La3AgN (Cmcm) by r²SCAN+rVV10 -> unscreened plasma energy of free electrons 2.75 eV, least unscreened plasma energy over polarisations 2.28 eV, lowest plasmon 11.25 eV, plasmonic quality −ε1/ε2 at 633 nm 0.52, sunlight absorbed by an opaque piece 42 %, daylight through a 10 nm film 40 %
InGa3P2Sb2 (P-4m2), -3% biaxial strain in the (001) plane, other dimensions held by DFT-HSE06 (remark: without LO-TO splitting) -> highest zone-center phonon frequency 358 cm⁻¹
tetragonal AgZnNbO4 (silver zinc niobium oxide) (I-4, tetragonal), at the lattice parameters of AgZnVO4 by HSE06+BSE -> binding energy of the lowest direct exciton 0.777 eV, energy of the lowest bright exciton 3.491 eV, refractive index at 589 nm with excitons 2.002
RbMnTiCl6 (C2/c) by r²SCAN+U+rVV10 -> mean electron effective mass 19.00 electron masses